DFT results

With r2SCAN, we obtain for monoclinic Cu₄TaO₄ (copper tantalum oxide) (P2₁/c) a total spin moment per formula unit of 0.00 μB.
With r2SCAN, we obtain for rhombohedral Ca₃NiTiO₆ (calcium nickel titanium oxide) (R3̄c) a total spin moment of 2.00 μB/formula unit.